With r2SCAN meta-GGA, we obtain for recoil-free γ-ray resonance absorption by antimony-121 in Rh4Sr2SbAs3 [P-4m2] an isomer shift against InSb (Sb) of 0.95 mm/s, a quadrupole coupling (Sb) of 9.57 mm/s, a field gradient Vzz (Sb) of -21.8 ×10²¹ V/m² and a field gradient's asymmetry (Sb) of 0.00.